Calculated properties

Calculations on RbBa2Ta3O10 in P4/mmm with r2SCAN meta-GGA yield a unit cell volume of 246.1 Å³ and a number of formula units Z of 1.
Calculations on Li2Ge4O9 in Pca21 with r2SCAN meta-GGA yield a unit cell volume of 686.4 Å³, a number of atoms in the cell of 60 and a volume per atom of 11.44 Å³.
Calculations on GeHfCSn in P3m1 with DFT (PBEsol) yield a unit cell volume of 240.9 Å³ and a number of atoms in the cell of 12.
With r2SCAN meta-GGA, we obtain for Ni3In2Ge in P6/mmm a unit cell volume (Z = 1) of 96.36 Å³ and a volume per atom of 16.06 Å³.
Calculations on CaSnS3 in Pnma with r2SCAN meta-GGA yield a unit cell volume of 447.7 Å³ and a number of formula units Z of 4.
Calculations on HfGaAl in P-6m2 with PET-OMAD-S (machine-learned potential) yield a unit cell volume of 50.93 Å³ and a number of atoms in the cell of 3.
With r2SCAN meta-GGA, we obtain for SrCaO2 in I-42d a unit cell volume of 313.3 Å³ and a number of formula units Z of 4.
Calculations on La6MnZnN2 in I4/mmm with HSE06 hybrid DFT (remark: doubtful) yield a unit cell volume of 511.1 Å³ and a number of atoms in the cell of 20.
Calculations on CSi2O6 in C222 with DFT (PBEsol) yield a unit cell volume (Z = 2) of 208.8 Å³ and a volume per atom of 11.60 Å³.
With r2SCAN+U+rVV10, we obtain for SrMnGe2O6 in C2/c a unit cell volume of 516.8 Å³, a number of atoms in the cell of 40 and a volume per atom of 12.92 Å³.
Calculations on LiDyO2 in P21/c with r2SCAN meta-GGA yield a unit cell volume of 207.0 Å³ and a number of atoms in the cell of 16.
With B3LYP, we obtain for chalcopyrite AgGaSe2 a unit cell volume (16 atoms) of 424.0 Å³ and a volume per atom of 26.50 Å³.
Calculations on SnSb2As in Pmm2 with HSE06 hybrid DFT yield a unit cell volume (4 atoms) of 111.5 Å³.
Calculations on CuAlCr4S8 in F-43m with DFT (PBEsol) yield a unit cell volume of 946.2 Å³ and a number of atoms in the cell of 56.
With PBE+U, we obtain for Ba2ScFeO5 in Imma a unit cell volume of 568.8 Å³, a number of atoms in the cell of 36 and a volume per atom of 15.80 Å³.
Calculations on Ba4Sn3O10 in I4/mmm with r2SCAN meta-GGA yield a unit cell volume (Z = 2) of 512.0 Å³.
With MACE-MPA-0 (machine-learned potential), we obtain for BaSr2CaMg4Co4Ge8 in I4/mmm a unit cell volume of 836.7 Å³ and a number of formula units Z of 2.
Calculations on Rb2Ba2Te3 in P213 with r2SCAN+rVV10 yield a unit cell volume (Z = 4) of 1149 Å³.
Calculations on NaTbO2 in R-3m with DFT (PBEsol) yield a unit cell volume (hexagonal axes) of 166.5 Å³, a number of formula units Z of 3 and a volume per atom of 13.87 Å³.
With r2SCAN meta-GGA, we obtain for Cs4AlGa3H8 in Cm a unit cell volume of 730.6 Å³, a number of atoms in the cell of 32 and a volume per atom of 22.83 Å³.
With DFT (PBEsol), we obtain for LaGdCo6B4 in P6/mmm a unit cell volume (Z = 1) of 129.9 Å³.
With DFT (PBEsol), we obtain for ordered NaBeAs0.75P0.25 in I4mm a unit cell volume of 400.4 Å³ and a number of atoms in the cell of 24.
With PET-OMat-S (machine-learned potential), we obtain for Fe2Co3PtNi2 in Fmm2 a unit cell volume (32 atoms) of 375.3 Å³.
With PET-OMat-S (machine-learned potential), we obtain for Hf3Si3N8 in C2 a unit cell volume of 332.0 Å³ and a number of atoms in the cell of 28.